Computed values

Q: What does HSE06 give for ordered Ba0.5Ca0.5N2 (No. 5) (ε_biax = -1% in the (001) plane) (remark: doubtful: the k-mesh, or the interpolation on it, may be too coarse)?
A: The lowest optical phonon at the zone centre (negative if imaginary) is 124.4 cm⁻¹.

Task: estimate the r²SCAN result for Ba2CoNaN (No. 123).
Answer: density 4.884 g/cm³, mean distance to the nearest neighbour 2.595 Å, lattice constant a 5.947 Å, lattice constant c 3.562 Å and mean distance from the Na site to its 10 nearest neighbours 3.485 Å

Task: estimate the r2SCAN+rVV10 result for CoTeI (Pmmn) (+2.4% uniaxial strain along [100]).
Answer: lowest optical phonon at the zone centre (negative if imaginary) 53.61 cm⁻¹

Task: estimate the vdW-DF3-opt2 result for YAsV2O8 (No. 119) (remark: without LO-TO splitting).
Answer: highest zone-center phonon 908 cm-1

Task: estimate the r²SCAN result for ScCoRhIn (No. 216).
Answer: plasma frequency 2.81 eV, rms Fermi velocity 4.03 ×10⁵ m/s and resistivity times mean free path 26.8 ×10⁻¹⁶ Ω m²

Q: What does r²SCAN give for Ag3OsI2F6 (C2/m)?
A: The nearest neighbours (Os–F) is 1.89 Å and the nearest neighbours (Ag–I) is 2.70 Å.

Q: What does r2SCAN+rVV10 give for a (01-13)-oriented surface of HgGe4Te5 (No. 156)?
A: The surface energy is 0.37 J/m2.

Task: estimate the r²SCAN result for Sn2Nb2O7 (C2/m).
Answer: magnetic moment 0.00 μB/atom

Task: estimate the r2SCAN+rVV10 result for Rb3KCaCl6 (No. 167).
Answer: energy above hull 0.0 meV/atom, cohesive energy 3.69 eV/atom and density 2.67 g/cm³

Q: What does r²SCAN give for Y7Pd2S2 (No. 44)?
A: The mean Bader basin volume (Y) is 19.5 Å³, the mean Bader basin volume (Pd) is 37.4 Å³ and the mean Bader basin volume (S) is 28.8 Å³.

Q: What does r²SCAN give for WMo2 (No. 164)?
A: The states at the Fermi level is 0.49 per eV per atom.

Task: estimate the r²SCAN result for YHfPt2 (No. 11).
Answer: states at the Fermi level per eV per atom of its element (Y 4d) 0.48, states at the Fermi level per eV per atom of its element (Hf 5d) 0.53 and states at the Fermi level per eV per atom of its element (Pt 5d) 0.13

Q: What does r2SCAN with spin–orbit coupling give for Y3Co8 (Im-3m)?
A: The orbital moments (spins along a, Y) is -0.006 μB.

Q: What does r²SCAN give for Ca2Pd4Sn3Sb (No. 115)?
A: The unscreened plasma energy of free electrons is 4.73 eV, the least unscreened plasma energy over polarisations is 2.79 eV, the lowest plasmon is 11.88 eV, the plasmonic quality −ε1/ε2 at 633 nm is 0.99, the sunlight absorbed by an opaque piece is 33 % and the daylight through a 10 nm film is 46 %.

Task: estimate the r2SCAN+rVV10 result for TiTa2S6 (No. 12) (remark: metallic, and in good metals electrons carry most of the heat).
Answer: bulk over shear modulus 1.75, longitudinal sound speed 3.80 km/s, transverse sound speed 2.17 km/s, mean sound speed 2.41 km/s, Debye temperature 265 K and minimum lattice thermal conductivity 0.62 W/(m K)

Q: What does Boltzmann equation in r2SCAN give for Cu2SiTe2S (No. 36)?
A: The share of the lattice thermal conductivity that is tunnelling between modes in r2SCAN at 300 K is 1.81 %, the ratio of the best direction's lattice thermal conductivity to the worst's at 300 K by the Boltzmann equation in r2SCAN is 1.09, the lattice thermal conductivity in its worst direction at 300 K by the Boltzmann equation in r2SCAN is 4.22 W/(m K), the mean width of the phonons, as a share of their frequency, in r2SCAN at 300 K is 2.1 % and the mean lattice thermal conductivity at 300 K by the Boltzmann equation in r2SCAN is 4.38 W/(m K).